DFT results

r²SCAN predicts that Sr3AgSbO6 (space group R-3c) has an Ag 4d electron count per atom (filled states) of 9.9, a normalized first moment of the occupied Ag 4d projected density of states about the VBM of -2.11 eV, a Sb 5s electron count per atom (filled states) of 0.7, a normalized first moment of the occupied Sb 5s projected density of states about the VBM of -7.78 eV, a Sb 5p electron count per atom (filled states) of 1.1 and a normalized first moment of the occupied Sb 5p projected density of states about the VBM of -4.58 eV.
r²SCAN gives Au2GaBi (space group C2/m) a Ga-site Vzz of 6.60 ×10²¹ V/m², a η of the EFG at Ga of 0.87, a modulus of the gallium nuclear quadrupole coupling e²Qq/h of 27.3 MHz, a highest nuclear quadrupole resonance frequency of gallium of 15.3 MHz, a Bi-site Vzz of 9.55 ×10²¹ V/m² and a η of the EFG at Bi of 0.62.
r2SCAN with HSE06's shift predicts that amorphous germanium-antimony-sulfur (48 at.% Ge, 22 at.% Sb and 30 at.% S) (remark: a learned potential made the glass; this method failed a lab check: Tauc gap, between like materials) has a calculated Tauc gap of 0.357 eV.
r2SCAN+rVV10 gives LiTl2PS4 (space group Fddd) a minimum phosphorus–sulfur bond distance d_min of 2.05 Å, a minimum lithium–sulfur bond distance d_min of 2.38 Å and a minimum thallium–sulfur bond distance d_min of 3.22 Å.
r²SCAN predicts that Li3La3InSi2 (space group P-62m, hexagonal) has a mean Bader atomic volume of lithium of 4.1 Å3, a mean Bader atomic volume of lanthanum of 26.1 Å3, a mean Bader atomic volume of indium of 55.3 Å3 and a mean Bader atomic volume of silicon of 39.7 Å3.
r2SCAN+U predicts that Eu3Ni4Ga4 (space group I-43m, cubic) has a mean local plus induced spin moment per Eu atom of 7.17 μ_B.
r²SCAN predicts that Ga3AlN4 (space group Cm) has a hole effective mass along b of 1.4 m0, an effective mass of holes at 9° to the ab-plane normal of 1.8 m0 and a hole effective mass mh* at 9° from [100] of 2.0 m0.
r²SCAN predicts that ZrSi2 on GaN(0001) has an interface energy of 1.07 J/m².
r²SCAN gives the (01-15) surface of Nb2Ru3Ge2 (space group R3m) (ending in Nb over Ru and Ge, from the bulk band edges) a conduction band minimum below the vacuum level of 3.65 eV.
r²SCAN gives ZnSiAsP (space group Cc, monoclinic) a powder d_eff of 56.3 pm/V, a maximum second-order NLO coefficient d for co-polarized fundamental and SH waves of 81.5 pm/V and a Miller coefficient of 0.072 pm/V.
r²SCAN predicts that ordered ScSb0.25As0.75 (space group Cmmm, orthorhombic) (remark: metallic, and in good metals electrons carry most of the heat) has a ratio of bulk to shear moduli (K/G) of 1.58, a longitudinal acoustic velocity of 5.60 km/s, a shear sound velocity of 3.28 km/s, an average speed of sound of 3.64 km/s, a Debye temp. of 389 K and a minimum lattice thermal conductivity of 0.87 W/m·K.
r²SCAN predicts that Y6Ge2AsS3 (space group C2/m, monoclinic) has a C46 of -8.3 GPa.
r²SCAN predicts that iron-zirconium-cobalt metallic glass (67 at.% Fe, 20 at.% Zr and 13 at.% Co) (remark: a learned potential made the glass) has a mass density (ρ) of 7.55 g/cm^3.
r2SCAN+rVV10 predicts that Cs4HgCl6 (space group P4/mnc, tetragonal) has an average Cs Bader charge of 0.85 e, an average Hg Bader charge of 0.87 e and an average Cl Bader charge of -0.72 e.
r²SCAN predicts that LaRhPN (space group P4/nmm) has a P-site Vzz of 1.15 ×10²¹ V/m², a η of the EFG at P of 0.00, a N-site Vzz of 1.22 ×10²¹ V/m², a η of the EFG at N of 0.00, a modulus of the nitrogen nuclear quadrupole coupling e²Qq/h of 0.601 MHz and a highest nuclear quadrupole resonance frequency of nitrogen of 0.451 MHz.
r2SCAN+rVV10 gives C6H8AgBF4N4 (space group P-1, triclinic) a minimum nitrogen–hydrogen bond distance d_min of 1.01 Å, a minimum carbon–hydrogen bond distance d_min of 1.08 Å, a minimum carbon–nitrogen bond distance d_min of 1.34 Å, a minimum boron–fluorine bond distance d_min of 1.39 Å and a minimum silver–nitrogen bond distance d_min of 2.12 Å.
r2SCAN+rVV10 shifted to the HSE06 gap predicts that RbKCa2As2 (space group P4mm, tetragonal) has a calculated absorption onset energy minus bandgap of 0.34 eV, a direct absorption onset at α = 10 μm⁻¹ of 2.78 eV, an α_direct at λ = 589 nm of 0.00 per μm and an ideal solar cell efficiency for a 0.5 μm thick absorber with direct absorption only of 12.2 %.
r2SCAN+SOC gives conduction electrons in HgC4N3H5Cl2 (space group P21/m, monoclinic) a thermoelectric power at 300 K and a carrier density of 1e+18 cm⁻³ of -508 uV/K, a thermoelectric power at 300 K and a carrier density of 1e+19 cm⁻³ of -313 uV/K, a thermoelectric power at 300 K and a carrier density of 1e+20 cm⁻³ of -136 uV/K and a thermoelectric power at 300 K and a carrier density of 1e+21 cm⁻³ of -41 uV/K.
r²SCAN predicts that La2RhTl8 (space group P4/mmm) has a D(EF) of 0.44 per eV per atom.
r2SCAN+D3(BJ) predicts that TaMo2S5Se (space group P3m1) has a lowest zone-centre optic mode frequency (negative when imaginary) of 22.63 1/cm.
r2SCAN+SOC gives AgCdInSe3 (space group Cm, monoclinic) (remark: The undoped crystal's own electrons and holes change the coefficient by 10 μV/K or more up to 10¹⁸ per cm³ at 300 K, up to 10¹⁹ at 600 K and up to 10²⁰ at 900 K, and the second set's often at heavier doping and lower temperature too. Those values, of which some even have their sign reversed, hang on the gap, and on giving electrons and holes the same relaxation time. r2SCAN usually makes a gap too narrow. HSE06 gives these bands a gap of 0.71 eV) an intrinsic Seebeck coefficient at 300 K of -210 uV/K, an intrinsic Seebeck coefficient at 600 K of -109 uV/K and an intrinsic Seebeck coefficient at 900 K of -84 uV/K.
r2SCAN+rVV10 predicts that C12H8F3N3O (space group P-1, triclinic) has a V/N of 9.5 Å3/atom.
r²SCAN gives Pd3Ga (space group I4/mcm) a real permittivity ε′ at 633 nm of -2.1 and an imaginary dielectric function ε2(633 nm) of 25.
r2SCAN shifted to the HSE06 gap gives Ba2ReO5(OH) (space group Cm, monoclinic) a long-wavelength limit of the optical refractive index n∞ of 2.04, a high-frequency dielectric constant of 4.18, a n(589 nm) of 2.11, a long-wavelength birefringence of 0.169, a birefringence Δn at 589 nm of 0.200 and a νd of 22.
r2SCAN+rVV10 with HSE06 band edges predicts that a substitutional barium impurity at the potassium site in K3NbSe4 (space group Pnma, orthorhombic) (Wyckoff 8d, x = 0.06, y = 0.55, z = 0.29) (remark: further charges may be stable) has a no. of unpaired electrons for defect charge +1 of 0.00 and a no. of unpaired electrons for defect charge 0 of 1.
r²SCAN predicts that Sr3YRhO6 (space group R-3c, rhombohedral) (temp. 600 K) has a median free path ℓ of the phonons that carry heat of 9.9 nm, a median speed of heat-carrying phonons of 3.1 km/s and a median heat-carrier lifetime of 3.1 ps.
r²SCAN predicts that HfZrCu6 (space group R-3) has a D(EF) of 0.68 per eV per atom.
r2SCAN+rVV10 predicts that CuGaS2 (101) [I-42d] with a TlBr (110) [Pm-3m] overlayer has a work per unit area to separate the interface into two free surfaces of 0.504 J/m², a minimum distance across the interface d_min of 2.47 Å and an interfacial dipole of -1.53 eV.
r²SCAN predicts that Np2N2Se (space group P-3m1) has a largest on-site spin moment (sphere-integrated) of 2.53 μ_B.
optB88-vdW gives RuSi (ruthenium monosilicide) (space group Pnma, orthorhombic) a V/N of 13.9 Å3/atom.
r2SCAN+U predicts that SrCaCrF7 (space group Pnma, orthorhombic) has a modulus of elasticity in shear of 27.8 GPa, a Young's modulus (Y) of 73.4 GPa, a Poisson's ratio ν of 0.32, a calculated density of 3.64 g/cm^3, a bulk modulus (K) of 68.1 GPa and a universal anisotropy index A^U of 1.7.
r2SCAN+rVV10 gives Hf2(PO4)2(SeO4) (space group Pc, monoclinic) a V/N of 14.3 Å3/atom.